Computed values

We ran DFT-r2SCAN on YGe2 (space group Cmmm) and found that its relative increase in electrical resistivity with temperature at 300 K is 0.35 % per K, its 77 K resistivity is 12 micro-ohm cm, its resistivity of a 8 nm nanowire along the most favorable of the three axes at 300 K is 64 micro-ohm cm, its current-weighted electron mean free path at 300 K is 4.9 nm, its Drude lifetime τ_D at T = 300 K is 6.5 fs and its κ_el at 300 K from the Wiedemann–Franz relation is 13 W/m-K. We ran DFT-r2SCAN on YPd8Al4 (space group I4/mmm) and found that its ΔH_f is -0.8 eV atom⁻¹. When HfP2O7 (space group P-1) is calculated with r2SCAN with spin–orbit coupling, the spin splitting of the valence band is 0.00 meV, the spin-splitting coefficient α_VB is 0.00 eV Å, the energy separation of the spin-split conduction bands is 0.00 meV and the conduction-band spin-splitting constant α is 0.00 eV Å. When Mg2PSe (space group Cmmm) is calculated with r2SCAN shifted to the HSE06 gap, the long-wavelength refractive index is 2.57, the ε_inf is 6.62, the 589 nm refractive index is 2.81, the long-wavelength refractive-index anisotropy is 0.145, the Δn at 589 nm is 0.147 and the threshold energy for direct absorption of 1 per micrometer is 2.17 eV.